Q: What does DFT (r2SCAN) give for CaIn5O8 [F-43m]?
A: The magnetization M is 0.00 Bohr magnetons per atom.